First-principles data

TiV$_{14}$W (space group Cmmm)
functional: DFT-r2SCAN
ΔE$_{hull}$: 27 meV atom⁻¹
cohesive energy: 4.87 eV/atom
electronic DOS g(E$_F$): 1.38 per eV per atom
γ$_{bare}$: 52.0 mJ/(mol K²)
ρ: 7.15 g/cc
ΔE$_f$ with SOC: 0.007 eV/atom

Ca$_2$Y$_2$Au$_3$ (space group R$\bar{3}$m)
functional: DFT-r2SCAN
ΔE$_{hull}$: 97 meV atom⁻¹
cohesive energy: 3.97 eV/atom
electronic DOS g(E$_F$): 0.71 per eV per atom
γ$_{bare}$: 11.69 mJ/(mol K²)
ρ: 7.69 g/cc
ΔE$_f$ with SOC: -0.758 eV/atom

Ag$_2$CuUCl$_8$ (space group P2/m)
functional: r2SCAN+rVV10
ΔE$_{hull}$: 47 meV atom⁻¹
cohesive energy: 3.55 eV/atom
electronic DOS g(E$_F$): 0.20 per eV per atom
γ$_{bare}$: 5.5 mJ/(mol K²)
ρ: 4.60 g/cc
ΔE$_f$ with SOC: -1.310 eV/atom

Hf$_4$AlC$_2$N (space group P6$_3$/mmc)
functional: DFT-r2SCAN
ΔE$_{hull}$: 25 meV atom⁻¹
cohesive energy: 7.30 eV/atom
electronic DOS g(E$_F$): 0.37 per eV per atom
γ$_{bare}$: 6.96 mJ/(mol K²)
ρ: 11.36 g/cc
ΔE$_f$ with SOC: -1.164 eV/atom

CrMn$_3$ (space group P4/mmm)
functional: DFT-r2SCAN
ΔE$_{hull}$: 17 meV atom⁻¹
cohesive energy: 3.28 eV/atom
electronic DOS g(E$_F$): 0.68 per eV per atom
γ$_{bare}$: 6.40 mJ/(mol K²)
ρ: 6.17 g/cc

TiRuRhZn (space group F$\bar{4}$3m)
functional: DFT-r2SCAN
ΔE$_{hull}$: 52 meV atom⁻¹
cohesive energy: 5.10 eV/atom
electronic DOS g(E$_F$): 0.69 per eV per atom
γ$_{bare}$: 6.56 mJ/(mol K²)
ρ: 9.51 g/cc

LaNiAs (space group P63/mmc)
functional: DFT-r2SCAN
ΔE$_{hull}$: 47 meV atom⁻¹
cohesive energy: 5.00 eV/atom
electronic DOS g(E$_F$): 0.31 per eV per atom
γ$_{bare}$: 2.19 mJ/(mol K²)
ρ: 7.34 g/cc

La$_2$Co$_4$Ge$_3$P (space group P4mm)
functional: DFT-r2SCAN
ΔE$_{hull}$: 8 meV atom⁻¹
cohesive energy: 4.83 eV/atom
electronic DOS g(E$_F$): 0.59 per eV per atom
γ$_{bare}$: 14.0 mJ/(mol K²)
ρ: 7.54 g/cc

V$_2$RhC (space group R$\bar{3}$m)
functional: DFT-r2SCAN
ΔE$_{hull}$: 25 meV atom⁻¹
cohesive energy: 6.14 eV/atom
electronic DOS g(E$_F$): 0.83 per eV per atom
γ$_{bare}$: 7.84 mJ/(mol K²)
ρ: 7.90 g/cc

LaTiB$_4$ (space group P6/mmm)
functional: DFT-r2SCAN
ΔE$_{hull}$: 128 meV atom⁻¹
cohesive energy: 6.25 eV/atom
electronic DOS g(E$_F$): 0.31 per eV per atom
γ$_{bare}$: 4.44 mJ/(mol K²)
ρ: 5.84 g/cc

Zr$_4$Ir (space group I4/m)
functional: DFT-r2SCAN
ΔE$_{hull}$: 59 meV atom⁻¹
cohesive energy: 6.38 eV/atom
electronic DOS g(E$_F$): 1.03 per eV per atom
γ$_{bare}$: 12.15 mJ/(mol K²)
ρ: 8.88 g/cc
ΔE$_f$ with SOC: -0.396 eV/atom

Ca3V2Cu2P4 (space group P-3m1)
functional: DFT-r2SCAN
ΔE$_{hull}$: 54 meV atom⁻¹
cohesive energy: 4.33 eV/atom
electronic DOS g(E$_F$): 0.32 per eV per atom
γ$_{bare}$: 8.1 mJ/(mol K²)
ρ: 3.88 g/cc

SrPt$_4$ZnSb (space group R$\bar{3}$)
functional: DFT-r2SCAN
ΔE$_{hull}$: 19 meV atom⁻¹
cohesive energy: 4.78 eV/atom
electronic DOS g(E$_F$): 0.21 per eV per atom
γ$_{bare}$: 3.50 mJ/(mol K²)
ρ: 13.47 g/cc
ΔE$_f$ with SOC: -0.669 eV/atom

Fr$_3$PoF$_8$ (space group I$\bar{4}$2m)
functional: DFT-r2SCAN
ΔE$_{hull}$: 0.0 meV atom⁻¹
electronic DOS g(E$_F$): 0.04 per eV per atom
γ$_{bare}$: 1.1 mJ/(mol K²)
ρ: 6.58 g/cc
ΔE$_f$ with SOC: -2.485 eV/atom

IrPt$_4$Zn$_5$ (space group P4/mmm)
functional: DFT-r2SCAN
ΔE$_{hull}$: 22 meV atom⁻¹
cohesive energy: 4.25 eV/atom
electronic DOS g(E$_F$): 0.28 per eV per atom
γ$_{bare}$: 6.6 mJ/(mol K²)
ρ: 15.36 g/cc
ΔE$_f$ with SOC: -0.504 eV/atom

ThTc$_2$Si$_2$ (space group I4/mmm)
functional: DFT-r2SCAN
ΔE$_{hull}$: 0.0 meV atom⁻¹
cohesive energy: 6.25 eV/atom
electronic DOS g(E$_F$): 0.89 per eV per atom
γ$_{bare}$: 10.50 mJ/(mol K²)
ρ: 9.04 g/cc
ΔE$_f$ with SOC: -0.703 eV/atom

Rb$_3$Tl$_2$PaSe$_6$ (space group C2/m)
functional: r2SCAN+rVV10
ΔE$_{hull}$: 51 meV atom⁻¹
cohesive energy: 3.66 eV/atom
electronic DOS g(E$_F$): 0.26 per eV per atom
γ$_{bare}$: 7.3 mJ/(mol K²)
ρ: 5.98 g/cc
ΔE$_f$ with SOC: -1.126 eV/atom

PuB$_2$ (space group P6/mmm)
functional: DFT-r2SCAN
ΔE$_{hull}$: 26 meV atom⁻¹
cohesive energy: 5.69 eV/atom
electronic DOS g(E$_F$): 0.76 per eV per atom
γ$_{bare}$: 5.40 mJ/(mol K²)
ρ: 12.47 g/cc
ΔE$_f$ with SOC: -0.533 eV/atom
measured: density = 12.47 g/cm³ (hexagonal)

Pd$_4$BBi (space group C2/c)
functional: DFT-r2SCAN
ΔE$_{hull}$: 27 meV atom⁻¹
cohesive energy: 4.40 eV/atom
electronic DOS g(E$_F$): 0.30 per eV per atom
γ$_{bare}$: 4.26 mJ/(mol K²)
ρ: 11.35 g/cc
ΔE$_f$ with SOC: -0.218 eV/atom

Nb$_{15}$Rh (space group Pm$\bar{3}$m)
functional: DFT-r2SCAN
ΔE$_{hull}$: 0.0 meV atom⁻¹
cohesive energy: 6.46 eV/atom
electronic DOS g(E$_F$): 1.04 per eV per atom
γ$_{bare}$: 39.4 mJ/(mol K²)
ρ: 8.79 g/cc

InZrSe$_2$ (space group C2/m)
functional: r2SCAN+rVV10
ΔE$_{hull}$: 74 meV atom⁻¹
cohesive energy: 4.61 eV/atom
electronic DOS g(E$_F$): 0.48 per eV per atom
γ$_{bare}$: 4.56 mJ/(mol K²)
ρ: 5.80 g/cc

TaVMn (space group Cmcm)
functional: DFT-r2SCAN
ΔE$_{hull}$: 84 meV atom⁻¹
cohesive energy: 5.38 eV/atom
electronic DOS g(E$_F$): 0.49 per eV per atom
γ$_{bare}$: 3.45 mJ/(mol K²)
ρ: 11.47 g/cc
ΔE$_f$ with SOC: -0.101 eV/atom

TaMoCo4 (space group F-43m)
functional: DFT-r2SCAN
ΔE$_{hull}$: 47 meV atom⁻¹
cohesive energy: 5.45 eV/atom
electronic DOS g(E$_F$): 0.72 per eV per atom
γ$_{bare}$: 10.20 mJ/(mol K²)
ρ: 11.23 g/cc
ΔE$_f$ with SOC: -0.034 eV/atom

Ba$_4$Ag$_3$Sn (space group Pmm2)
functional: DFT-r2SCAN
ΔE$_{hull}$: 76 meV atom⁻¹
cohesive energy: 2.89 eV/atom
electronic DOS g(E$_F$): 0.65 per eV per atom
γ$_{bare}$: 12.32 mJ/(mol K²)
ρ: 5.49 g/cc
ΔE$_f$ with SOC: -0.389 eV/atom